DFT results

When V4Cr2Co3O18 (P-1) is calculated with PBE+U, the cell volume V (Z = 1) is 303.2 Å³.

We ran DFT-PBEsol on ordered PbS0.2Se0.2Te0.6 (R3m) and found that its volume of the unit cell (hexagonal axes) is 1191 Å³ and its number of atoms in the cell is 30.

We ran DFT (r2SCAN) on arsenopyrite-type RhSb2 and found that its volume of the unit cell (Z = 4) is 266.0 Å³.

We ran PET-OMat-S (machine-learned potential) on ZrScFePd (I4/mmm) and found that its volume of the unit cell (Z = 4) is 271.2 Å³.

When Hf3SnO8 (Pmm2) is calculated with SevenNet-0 (machine-learned potential), the cell volume is 138.1 Å³ and the number of formula units Z is 1.

We ran r²SCAN+rVV10+SOC on Ca2IrZn6 (P-3m1) and found that its unit cell volume (9 atoms) is 157.0 Å³.

We ran SevenNet-l3i5 (machine-learned potential) on HCdOF (Pnma) and found that its cell volume (Z = 4) is 204.2 Å³ and its volume per atom is 12.76 Å³.

We ran MACE-MPA-0 (machine-learned potential) on Hf5Te (C2/m) (remark: doubtful: it relaxed to a cell whose proportions differ from the given one's by over 8%) and found that its unit cell volume is 266.5 Å³ and its number of atoms in the cell is 12.

When Y3Bi5O4 (C2) is calculated with HSEsol, the unit cell volume (24 atoms) is 567.3 Å³.

When MgZn2O3 (Imm2) is calculated with DFT-PBEsol, the unit cell volume is 141.7 Å³, the number of atoms in the cell is 12 and the volume per atom is 11.80 Å³.

We ran DFT (r2SCAN) on LiIrBe2 (Fm-3m) and found that its cell volume (16 atoms) is 163.8 Å³ and its volume per atom is 10.24 Å³.

We ran hybrid DFT (HSE06) on ZnBe4S5 (Cm) and found that its unit-cell volume is 306.0 Å³, its number of formula units Z is 2 and its volume per atom is 15.30 Å³.

When YTlSnI6 (P312) is calculated with DFT (r2SCAN), the unit cell volume (Z = 1) is 414.5 Å³.

We ran DFT (r2SCAN) on Sb2Se3 (Fdd2) and found that its volume of the conventional unit cell is 1208 Å³ and its number of formula units Z is 8.

When SnReS4 (R3m) is calculated with HSE06+D3(BJ), the unit-cell volume (hexagonal axes) is 341.9 Å³ and the number of formula units Z is 3.

When TlBiS2 (R-3m) is calculated with revPBE+D3, the cell volume (hexagonal axes) is 317.9 Å³ and the number of formula units Z is 3.

We ran DFT-PBEsol on Fe4CoIn2 (R-3m) and found that its unit cell volume (hexagonal axes, Z = 3) is 280.6 Å³.

We ran DFT (r2SCAN) on Ti6CN5 (C2/m) and found that its unit cell volume (24 atoms) is 230.2 Å³ and its volume per atom is 9.590 Å³.

When CsLiSnO3 (P2_1/m) is calculated with DFT (r2SCAN), the conventional cell volume (12 atoms) is 189.1 Å³.

When Sc2AgZn (Cmcm) is calculated with DFT (r2SCAN), the unit cell volume is 307.8 Å³, the number of formula units Z is 4 and the volume per atom is 19.24 Å³.

We ran rev-vdW-DF2 on ZrSBr (Pmmn) and found that its volume of the conventional unit cell is 144.4 Å³, its number of formula units Z is 2 and its volume per atom is 24.06 Å³.

We ran DFT (r2SCAN) on Nd2GeO4 (C2/m) and found that its cell volume V is 459.8 Å³ and its number of atoms in the cell is 28.

We ran DFT (r2SCAN) on ZrTa3Nb4N8 (P3m1) and found that its unit cell volume (16 atoms) is 172.8 Å³.

We ran rev-vdW-DF2 on ordered Hf0.5Ti0.5GeSi (F222) and found that its unit cell volume is 386.4 Å³ and its number of atoms in the cell is 24.